1. SrTiO3 (space group R-3), (10-11) surface, 17.8 Å film: GGA-PBEsol E_vac − E_CBM 1.05 eV; vs expt.: SrTiO3 (Pm-3m): surface electron affinity 3.9 eV